First-principles data

Ta3Cr3C (Fd-3m, No. 227) by r²SCAN => energy above the ground-state hull 92 meV per atom, cohesive energy 6.20 eV atom⁻¹, DOS(EF) 0.14 per eV per atom, bare electronic specific heat coefficient γ 2.31 mJ/(mol K²), density 12.57 g/cm^3, DFT+SOC formation energy -0.214 eV atom⁻¹
Sc3Au2In3 (P-62m, No. 189) by r²SCAN => energy above the ground-state hull 0.0 meV per atom, cohesive energy 3.97 eV atom⁻¹, DOS(EF) 0.49 per eV per atom, bare electronic specific heat coefficient γ 9.28 mJ/(mol K²), density 8.60 g/cm^3, DFT+SOC formation energy -0.729 eV atom⁻¹